First-principles data

compound; space group; theory; remark; result
orthorhombic CdTaF7; Imma; r²SCAN; -; total spin moment 0.00 μB per formula unit
titanium silicon carbide MAX phase; -; MS2; -; net magnetic moment 0.00 μB/formula unit
Mn2Pd3CuIn2; R3m; r²SCAN; -; net moment 8.84 μB/formula unit
hexagonal LiMnSe2; P-6m2; r²SCAN; -; magnetic moment 4.1 μB/formula unit
tetragonal HfRh2Pt; P4/mmm; r²SCAN; -; magnetic moment 0.00 μB/formula unit
hexagonal Mo3ReS8; P-6m2; PBE+D3(BJ); -; M_tot 0.25 μB per formula unit
hexagonal Hf2FeNi3; P63/mmc; GGA-PBE; -; total magnetic moment per formula unit 0.00 μ_B
tetragonal Hf5Re4In; P4/mmm; r²SCAN; -; magnetic moment 0.00 μB per formula unit
LuHfIr6Te4; P-3m1; r²SCAN+D4; -; magnetic moment 0.00 μB per formula unit
rhombohedral LaFeO3 (lanthanum ferrite); R-3c; AM05; other calculations of this phase find no net moment; net magnetic moment 2.99 μB/formula unit
hexagonal AsI3 (arsenic triiodide); P63/mmc; r²SCAN+D4; -; magnetic moment 0.00 μB per formula unit
orthorhombic Co3Pt3Ni2; Immm; GGA-PBEsol; -; M_tot 8.11 μB per formula unit